Simulation summary

Cu8TiSn3S12 (P1) by B3LYP => total magnetic moment 0.00 μB per formula unit
In2UBr4Cl2 (C2/m) by r²SCAN+U => total magnetic moment 2.00 μB per formula unit
MnCo2Si2 (C2/m, monoclinic) by r2SCAN meta-GGA (remark: the magnetic order is undecided) => total magnetic moment 3.52 μB per formula unit
BaLaN4 (C2, monoclinic) by r2SCAN meta-GGA => total magnetic moment 0.00 μB per formula unit
Hf7Mo(P2O7)8 (P1, triclinic) by r2SCAN meta-GGA (remark: the magnetic order is undecided) => total magnetic moment 2.00 μB per formula unit
LiCd2GaS4 (I-42m, tetragonal) by r2SCAN meta-GGA => total magnetic moment 0.00 μB per formula unit
Zn4TiO5 (P63/mmc, hexagonal) by r²SCAN+U => total magnetic moment 0.00 μB per formula unit
NiFe2NbO6 (R3, rhombohedral) by r2SCAN meta-GGA => total magnetic moment 7.0 μB per formula unit
KCeIrO4 (I4mm, tetragonal) by r2SCAN meta-GGA => total magnetic moment 0.13 μB per formula unit
BiAu3Br6 (R-3) by r²SCAN+D4 => total magnetic moment 0.00 μB per formula unit
VTe4 (C2/c) by r²SCAN+D3(BJ) (remark: another spin order may be lower) => total magnetic moment 1.02 μB per formula unit
Cs2LiGdCl6 double perovskite by PBE+U => total magnetic moment 7.0 μB per formula unit
ZnSbO2Cl (Cmcm) by r²SCAN+rVV10 => total magnetic moment 0.00 μB per formula unit
Cs4EuMg3F12 (R-3m, rhombohedral) by PBE+U => total magnetic moment 7.0 μB per formula unit
V4Mn3Fe (Pmmm, orthorhombic) by r2SCAN meta-GGA => total magnetic moment 1.42 μB per formula unit
AgPO3 (P21/c) by r2SCAN meta-GGA => total magnetic moment 0.00 μB per formula unit
Ge2Si3Se5 (P-1, triclinic) by r2SCAN meta-GGA => total magnetic moment 0.00 μB per formula unit
Cd5Se4I2 (Pm, monoclinic) by optB86b-vdW => total magnetic moment 0.00 μB per formula unit
SrPd3O4 (Pm-3n, cubic) by DFT (PBE) => total magnetic moment 0.00 μB per formula unit
Mg2PtCu3 (R-3m, rhombohedral) by r2SCAN meta-GGA => total magnetic moment 0.00 μB per formula unit
Sr2CaSi2N2 (P21/m, monoclinic) by r2SCAN meta-GGA => total magnetic moment 0.00 μB per formula unit
Ac6TaO12 (R-3, rhombohedral) by r2SCAN meta-GGA => total magnetic moment 1.00 μB per formula unit
RbMgI2Br (P4/mbm, tetragonal) by r2SCAN meta-GGA => total magnetic moment 0.00 μB per formula unit
Fe2ZrWO8 (Amm2, orthorhombic) by LDA+U (remark: not the ground state) => total magnetic moment 9.98 μB per formula unit